First-principles data

Calculations on electrons in TaRhSi (Pnma) with HSE06 with spin–orbit coupling yield a thermopower at room temperature for a doping level of 1e+18 cm⁻³ of 9 uV/K, a thermopower at room temperature for a doping level of 1e+19 cm⁻³ of 9 uV/K, a thermopower at room temperature for a doping level of 1e+20 cm⁻³ of 8 uV/K and a thermopower at room temperature for a doping level of 1e+21 cm⁻³ of -11 uV/K.
With HSE06 with spin–orbit coupling, we obtain for holes in LiSrB3S6 (Cc, monoclinic) a thermopower at room temperature for a doping level of 1e+18 cm⁻³ of 655 uV/K, a thermopower at room temperature for a doping level of 1e+19 cm⁻³ of 457 uV/K, a thermopower at room temperature for a doping level of 1e+20 cm⁻³ of 263 uV/K and a thermopower at room temperature for a doping level of 1e+21 cm⁻³ of 82 uV/K.
Calculations on n-type conduction in orthorhombic antiperovskite Ba3SiO with r2SCAN with spin–orbit coupling (remark: The undoped crystal's own electrons and holes change the coefficient by 10 μV/K or more up to 10¹⁹ per cm³ at 600 K and up to 10¹⁹ at 900 K, and the second set's often at heavier doping and lower temperature too. Those values hang on the gap, and on giving electrons and holes the same relaxation time. r2SCAN usually makes a gap too narrow. HSE06 gives these bands a gap of 0.60 eV) yield a thermopower at room temperature for a doping level of 1e+18 cm⁻³ of -409 uV/K, a thermopower at room temperature for a doping level of 1e+19 cm⁻³ of -220 uV/K, a thermopower at room temperature for a doping level of 1e+20 cm⁻³ of -86 uV/K and a thermopower at room temperature for a doping level of 1e+21 cm⁻³ of -39 uV/K.
Calculations on n-type conduction in CsGaS2-mC16 with HSE06 with spin–orbit coupling yield a thermopower at room temperature for a doping level of 1e+18 cm⁻³ of -468 uV/K, a thermopower at room temperature for a doping level of 1e+19 cm⁻³ of -298 uV/K and a thermopower at room temperature for a doping level of 1e+21 cm⁻³ of -58 uV/K.
Calculations on n-type conduction in ordered Hf0.5Zr0.5O2 (P-1, triclinic) with HSE06 with spin–orbit coupling yield a thermopower at room temperature for a doping level of 1e+18 cm⁻³ of -581 uV/K, a thermopower at room temperature for a doping level of 1e+19 cm⁻³ of -383 uV/K, a thermopower at room temperature for a doping level of 1e+20 cm⁻³ of -195 uV/K and a thermopower at room temperature for a doping level of 1e+21 cm⁻³ of -63 uV/K.
Calculations on n-type conduction in Zn2InO2(PO4) (C2/c, monoclinic) with HSE06 with spin–orbit coupling yield a thermopower at room temperature for a doping level of 1e+18 cm⁻³ of -361 uV/K, a thermopower at room temperature for a doping level of 1e+19 cm⁻³ of -175 uV/K and a thermopower at room temperature for a doping level of 1e+20 cm⁻³ of -50 uV/K.
Calculations on holes in BaAlGeF (P4/nmm, tetragonal) with r2SCAN with spin–orbit coupling (remark: The undoped crystal's own electrons and holes change the coefficient by 10 μV/K or more up to 10²⁰ per cm³ at 300 K, up to 10²¹ at 600 K and up to 10²¹ at 900 K, and the second set's often at heavier doping and lower temperature too. Those values hang on the overlap, and on giving electrons and holes the same relaxation time. r2SCAN can close a real gap. HSE06 gives these bands no gap) yield a thermopower at room temperature for a doping level of 1e+18 cm⁻³ of 19 uV/K, a thermopower at room temperature for a doping level of 1e+19 cm⁻³ of 20 uV/K, a thermopower at room temperature for a doping level of 1e+20 cm⁻³ of 27 uV/K and a thermopower at room temperature for a doping level of 1e+21 cm⁻³ of 11 uV/K.
With HSE06 with spin–orbit coupling, we obtain for holes in CuIrSiS4 (Imma) a thermopower at room temperature for a doping level of 1e+18 cm⁻³ of 670 uV/K, a thermopower at room temperature for a doping level of 1e+19 cm⁻³ of 473 uV/K, a thermopower at room temperature for a doping level of 1e+20 cm⁻³ of 283 uV/K and a thermopower at room temperature for a doping level of 1e+21 cm⁻³ of 117 uV/K.